First-principles data

[r2SCAN+SOC] TlSbP2S6 (space group P21), electrons: Seebeck coefficient at 600 K and a carrier concentration of 1e+18 cm⁻³ = -679 uV/K, Seebeck coefficient at 600 K and a carrier concentration of 1e+19 cm⁻³ = -481 uV/K, Seebeck coefficient at 600 K and a carrier concentration of 1e+20 cm⁻³ = -288 uV/K, Seebeck coefficient at 600 K and a carrier concentration of 1e+21 cm⁻³ = -119 uV/K
[r2SCAN+SOC] Tb2SnS5 (space group Pbam), electrons (remark: The undoped crystal's own electrons and holes change the coefficient by 10 μV/K or more up to 10¹⁸ per cm³ at 600 K and up to 10¹⁹ at 900 K, and the second set's often at heavier doping and lower temperature too. Those values hang on the gap, and on giving electrons and holes the same relaxation time. r2SCAN usually makes a gap too narrow. In the DFT code and without spin-orbit coupling, HSE06 gives these bands a gap of 0.93 eV): Seebeck coefficient at 600 K and a carrier concentration of 1e+18 cm⁻³ = -365 uV/K, Seebeck coefficient at 600 K and a carrier concentration of 1e+19 cm⁻³ = -240 uV/K, Seebeck coefficient at 600 K and a carrier concentration of 1e+20 cm⁻³ = -110 uV/K
[r2SCAN+SOC] holmium tetraboride (space group P4/mbm), holes (remark: The undoped crystal's own electrons and holes change the coefficient by 10 μV/K or more up to 10²¹ per cm³ at 300 K, up to 10²¹ at 600 K and up to 10²¹ at 900 K, and the second set's often at heavier doping and lower temperature too. Those values hang on the overlap, and on giving electrons and holes the same relaxation time. r2SCAN can close a real gap): Seebeck coefficient at 600 K and a carrier concentration of 1e+18 cm⁻³ = 2 uV/K, Seebeck coefficient at 600 K and a carrier concentration of 1e+19 cm⁻³ = 2 uV/K, Seebeck coefficient at 600 K and a carrier concentration of 1e+20 cm⁻³ = 2 uV/K, Seebeck coefficient at 600 K and a carrier concentration of 1e+21 cm⁻³ = 6 uV/K
[r2SCAN+SOC] Sb2TeS2 (space group R-3m), electrons (remark: The undoped crystal's own electrons and holes change the coefficient by 10 μV/K or more up to 10¹⁹ per cm³ at 900 K, and the second set's often at heavier doping and lower temperature too. Those values hang on the gap, and on giving electrons and holes the same relaxation time. r2SCAN usually makes a gap too narrow. HSE06 gives these bands a gap of 1.08 eV): Seebeck coefficient at 600 K and a carrier concentration of 1e+18 cm⁻³ = -582 uV/K, Seebeck coefficient at 600 K and a carrier concentration of 1e+19 cm⁻³ = -388 uV/K, Seebeck coefficient at 600 K and a carrier concentration of 1e+20 cm⁻³ = -205 uV/K, Seebeck coefficient at 600 K and a carrier concentration of 1e+21 cm⁻³ = -95 uV/K
[HSE06+SOC] BaAg2GeTe3S (space group P1), holes: Seebeck coefficient at 600 K and a carrier concentration of 1e+18 cm⁻³ = 496 uV/K, Seebeck coefficient at 600 K and a carrier concentration of 1e+19 cm⁻³ = 304 uV/K, Seebeck coefficient at 600 K and a carrier concentration of 1e+20 cm⁻³ = 130 uV/K, Seebeck coefficient at 600 K and a carrier concentration of 1e+21 cm⁻³ = 47 uV/K
[HSE06+SOC] SrZr(PO4)2 (space group P-1), holes: Seebeck coefficient at 600 K and a carrier concentration of 1e+18 cm⁻³ = 786 uV/K, Seebeck coefficient at 600 K and a carrier concentration of 1e+19 cm⁻³ = 588 uV/K, Seebeck coefficient at 600 K and a carrier concentration of 1e+20 cm⁻³ = 391 uV/K, Seebeck coefficient at 600 K and a carrier concentration of 1e+21 cm⁻³ = 204 uV/K
[r2SCAN+SOC] CaGa2Se2S2 (space group Cccm), holes: Seebeck coefficient at 600 K and a carrier concentration of 1e+18 cm⁻³ = 632 uV/K, Seebeck coefficient at 600 K and a carrier concentration of 1e+19 cm⁻³ = 434 uV/K, Seebeck coefficient at 600 K and a carrier concentration of 1e+20 cm⁻³ = 242 uV/K, Seebeck coefficient at 600 K and a carrier concentration of 1e+21 cm⁻³ = 87 uV/K
[r2SCAN+SOC] BaGeF6 (space group R-3m), electrons: Seebeck coefficient at 600 K and a carrier concentration of 1e+18 cm⁻³ = -519 uV/K, Seebeck coefficient at 600 K and a carrier concentration of 1e+19 cm⁻³ = -323 uV/K, Seebeck coefficient at 600 K and a carrier concentration of 1e+20 cm⁻³ = -144 uV/K
[HSE06+SOC] AgSc(CO3)2 (space group C2/c), holes (remark: The holes are so heavy that they may hop rather than move in bands, which the calculation assumes): Seebeck coefficient at 600 K and a carrier concentration of 1e+18 cm⁻³ = 822 uV/K, Seebeck coefficient at 600 K and a carrier concentration of 1e+19 cm⁻³ = 623 uV/K, Seebeck coefficient at 600 K and a carrier concentration of 1e+20 cm⁻³ = 425 uV/K, Seebeck coefficient at 600 K and a carrier concentration of 1e+21 cm⁻³ = 224 uV/K
[r2SCAN+SOC] GaTaO4 (space group C2/m), holes: Seebeck coefficient at 600 K and a carrier concentration of 1e+18 cm⁻³ = 813 uV/K, Seebeck coefficient at 600 K and a carrier concentration of 1e+19 cm⁻³ = 615 uV/K, Seebeck coefficient at 600 K and a carrier concentration of 1e+20 cm⁻³ = 417 uV/K, Seebeck coefficient at 600 K and a carrier concentration of 1e+21 cm⁻³ = 219 uV/K
[r2SCAN+SOC] caesium hydrogen sulphate (space group P21/c), holes (remark: The holes are so heavy that they may hop rather than move in bands, which the calculation assumes): Seebeck coefficient at 600 K and a carrier concentration of 1e+18 cm⁻³ = 846 uV/K, Seebeck coefficient at 600 K and a carrier concentration of 1e+19 cm⁻³ = 648 uV/K, Seebeck coefficient at 600 K and a carrier concentration of 1e+20 cm⁻³ = 449 uV/K, Seebeck coefficient at 600 K and a carrier concentration of 1e+21 cm⁻³ = 250 uV/K
[r2SCAN+SOC] K2SiAs2 (space group Ibam), electrons: Seebeck coefficient at 600 K and a carrier concentration of 1e+18 cm⁻³ = -643 uV/K, Seebeck coefficient at 600 K and a carrier concentration of 1e+19 cm⁻³ = -446 uV/K, Seebeck coefficient at 600 K and a carrier concentration of 1e+20 cm⁻³ = -254 uV/K, Seebeck coefficient at 600 K and a carrier concentration of 1e+21 cm⁻³ = -108 uV/K
[HSE06+SOC] BiGaO2S (space group P4mm), electrons: Seebeck coefficient at 600 K and a carrier concentration of 1e+18 cm⁻³ = -448 uV/K, Seebeck coefficient at 600 K and a carrier concentration of 1e+19 cm⁻³ = -254 uV/K, Seebeck coefficient at 600 K and a carrier concentration of 1e+20 cm⁻³ = -100 uV/K
[HSE06+SOC] CuAlSnSe4 (space group I-4), holes: Seebeck coefficient at 600 K and a carrier concentration of 1e+18 cm⁻³ = 644 uV/K, Seebeck coefficient at 600 K and a carrier concentration of 1e+19 cm⁻³ = 448 uV/K, Seebeck coefficient at 600 K and a carrier concentration of 1e+20 cm⁻³ = 263 uV/K, Seebeck coefficient at 600 K and a carrier concentration of 1e+21 cm⁻³ = 121 uV/K
[HSE06+SOC] Cu2BeSnSe4 (space group I-4), holes: Seebeck coefficient at 600 K and a carrier concentration of 1e+18 cm⁻³ = 631 uV/K, Seebeck coefficient at 600 K and a carrier concentration of 1e+19 cm⁻³ = 434 uV/K, Seebeck coefficient at 600 K and a carrier concentration of 1e+20 cm⁻³ = 247 uV/K, Seebeck coefficient at 600 K and a carrier concentration of 1e+21 cm⁻³ = 109 uV/K
[r2SCAN+SOC] lacroixite (NaAl(PO4)F), holes: Seebeck coefficient at 600 K and a carrier concentration of 1e+18 cm⁻³ = 768 uV/K, Seebeck coefficient at 600 K and a carrier concentration of 1e+19 cm⁻³ = 570 uV/K, Seebeck coefficient at 600 K and a carrier concentration of 1e+20 cm⁻³ = 373 uV/K, Seebeck coefficient at 600 K and a carrier concentration of 1e+21 cm⁻³ = 184 uV/K
[HSE06+SOC] ordered GeTe0.75Se0.25 (space group R3m), electrons: Seebeck coefficient at 600 K and a carrier concentration of 1e+18 cm⁻³ = -95 uV/K, Seebeck coefficient at 600 K and a carrier concentration of 1e+19 cm⁻³ = -277 uV/K, Seebeck coefficient at 600 K and a carrier concentration of 1e+20 cm⁻³ = -115 uV/K, Seebeck coefficient at 600 K and a carrier concentration of 1e+21 cm⁻³ = -86 uV/K
[HSE06+SOC] h-boron nitride, electrons: Seebeck coefficient at 600 K and a carrier concentration of 1e+18 cm⁻³ = -690 uV/K, Seebeck coefficient at 600 K and a carrier concentration of 1e+19 cm⁻³ = -491 uV/K, Seebeck coefficient at 600 K and a carrier concentration of 1e+20 cm⁻³ = -296 uV/K, Seebeck coefficient at 600 K and a carrier concentration of 1e+21 cm⁻³ = -121 uV/K